First-principles data

Calculations on ordered Ta0.5Nb2.5Pt (space group P-4m2) with r²SCAN yield a nearest neighbours (Nb–Nb) of 2.57 Å, a nearest neighbours (Ta–Nb) of 2.60 Å and a nearest neighbours (Ta–Pt) of 2.87 Å. Calculations on Ba2AgP (space group R3m) with r²SCAN+rVV10 yield a nearest neighbours (Ba–P) of 3.16 Å and a nearest neighbours (Ba–Ag) of 3.52 Å. Calculations on Mg2NiIn8 (space group P4/mmm) with r²SCAN yield a nearest neighbours (Ni–In) of 2.70 Å, a nearest neighbours (In–In) of 3.01 Å and a nearest neighbours (Mg–In) of 3.18 Å. Calculations on Ag2CuRhF6 (space group P2_1/c) with r²SCAN yield a nearest neighbours (Rh–F) of 2.03 Å, a nearest neighbours (Cu–F) of 2.08 Å and a nearest neighbours (Ag–F) of 2.42 Å. Calculations on Ti2CrCo (space group P4/mmm) with r²SCAN yield a nearest neighbours (Ti–Co) of 2.61 Å and a nearest neighbours (Ti–Cr) of 2.61 Å. With r²SCAN, we obtain for Ac2TiP2N6 (space group R-3m) a nearest neighbours (P–N) of 1.62 Å, a nearest neighbours (Ti–N) of 2.06 Å and a nearest neighbours (Ac–N) of 2.82 Å. Calculations on cubic perovskite caesium magnesium fluoride with r²SCAN yield a nearest neighbours (Mg–F) of 2.10 Å and a nearest neighbours (Cs–F) of 2.97 Å. With r²SCAN, we obtain for Eu4Pa3O12 (space group P1) a nearest neighbours (Pa–O) of 2.07 Å and a nearest neighbours (Eu–O) of 2.37 Å. With r²SCAN, we obtain for SrAgSF (space group P4/nmm) a nearest neighbours (Sr–F) of 2.48 Å and a nearest neighbours (Ag–S) of 2.69 Å. With r²SCAN, we obtain for Co7Si (space group Fm-3m) a nearest neighbours (Co–Co) of 2.48 Å and a nearest neighbours (Co–Si) of 2.48 Å. With r²SCAN, we obtain for Sr2Au3Ga4Si (space group P-4m2) a nearest neighbours (Au–Ga) of 2.57 Å, a nearest neighbours (Ga–Si) of 2.62 Å and a nearest neighbours (Sr–Ga) of 3.36 Å. With r²SCAN, we obtain for Au5In2Sn2 (space group C2/m) a nearest neighbours (Au–Sn) of 2.78 Å, a nearest neighbours (Au–In) of 2.80 Å and a nearest neighbours (Au–Au) of 2.81 Å. Calculations on C9H5O5Re (space group P-1) with r²SCAN+rVV10 yield a nearest neighbours (H–O) of 1.02 Å, a nearest neighbours (H–C) of 1.08 Å, a nearest neighbours (C–O) of 1.16 Å, a nearest neighbours (C–C) of 1.41 Å and a nearest neighbours (Re–C) of 1.90 Å. Calculations on Fe3Pt (space group Cmcm) with r²SCAN yield a nearest neighbours (Fe–Fe) of 2.51 Å and a nearest neighbours (Fe–Pt) of 2.51 Å. With r²SCAN, we obtain for Ti3B4 (space group Immm) a nearest neighbours (B–B) of 1.77 Å and a nearest neighbours (Ti–B) of 2.32 Å. With r²SCAN+U, we obtain for Ba3In2NpO9 (space group P-3m1) a nearest neighbours (Np–O) of 2.06 Å, a nearest neighbours (In–O) of 2.10 Å and a nearest neighbours (Ba–O) of 2.84 Å. With r²SCAN+rVV10, we obtain for C16H39NaO6Si3 (space group R3) a nearest neighbours (H–C) of 1.09 Å, a nearest neighbours (C–O) of 1.41 Å, a nearest neighbours (Si–O) of 1.71 Å, a nearest neighbours (Si–C) of 1.79 Å and a nearest neighbours (Na–O) of 2.37 Å. With r²SCAN, we obtain for Y3In5 (space group Cmmm) a nearest neighbours (Y–In) of 3.19 Å. Calculations on Rb6AuH2Cl3 (space group C2/m) with r²SCAN+rVV10 yield a nearest neighbours (Rb–H) of 3.06 Å, a nearest neighbours (Rb–Cl) of 3.17 Å and a nearest neighbours (Rb–Au) of 3.31 Å. With r²SCAN, we obtain for MgPt2 (space group Pnma) a nearest neighbours (Mg–Pt) of 2.71 Å. With r²SCAN, we obtain for CsLaGe2O6 (space group C2/c) a nearest neighbours (Ge–O) of 1.72 Å, a nearest neighbours (La–O) of 2.35 Å and a nearest neighbours (Cs–O) of 2.98 Å. With r²SCAN, we obtain for NaRh6Si4 (space group P-6m2) a nearest neighbours (Rh–Si) of 2.40 Å and a nearest neighbours (Na–Rh) of 3.01 Å. With r²SCAN+rVV10, we obtain for ordered Cs0.4Rb0.6H (space group C2/m) a nearest neighbours (Rb–H) of 2.72 Å and a nearest neighbours (Cs–H) of 3.16 Å. With r²SCAN, we obtain for Ba3Au9Sn2 (space group Immm) a nearest neighbours (Au–Au) of 2.77 Å, a nearest neighbours (Au–Sn) of 2.84 Å and a nearest neighbours (Ba–Au) of 3.37 Å. With r²SCAN, we obtain for SrMgZn2Ga (space group I4mm) a nearest neighbours (Zn–Ga) of 2.56 Å, a nearest neighbours (Mg–Zn) of 2.72 Å and a nearest neighbours (Sr–Zn) of 3.42 Å. With r²SCAN+rVV10, we obtain for In4BrCl3 (space group Pmn21) a nearest neighbours (In–Cl) of 2.82 Å and a nearest neighbours (In–Br) of 2.94 Å. With r²SCAN, we obtain for Ba2Zr2O5 (space group P4/mmm) a nearest neighbours (Zr–O) of 2.10 Å and a nearest neighbours (Ba–O) of 2.93 Å. With r²SCAN, we obtain for Co3Ni2Pd2 (space group C2/m) a nearest neighbours (Co–Co) of 2.36 Å, a nearest neighbours (Co–Ni) of 2.41 Å and a nearest neighbours (Co–Pd) of 2.56 Å. With r²SCAN, we obtain for YRhPt2Ge2 (space group P-3m1) a nearest neighbours (Pt–Ge) of 2.46 Å, a nearest neighbours (Rh–Ge) of 2.76 Å and a nearest neighbours (Y–Pt) of 3.10 Å. With r²SCAN+rVV10, we obtain for NaLuTe2 (space group P-3m1) a nearest neighbours (Lu–Te) of 3.03 Å and a nearest neighbours (Na–Te) of 3.22 Å. Calculations on VCoGe (space group Pnma) with r²SCAN yield a nearest neighbours (Co–Ge) of 2.30 Å and a nearest neighbours (V–Ge) of 2.58 Å. Calculations on HfNb2C2 (space group Immm) with r²SCAN yield a nearest neighbours (Nb–C) of 2.18 Å and a nearest neighbours (Hf–C) of 2.29 Å.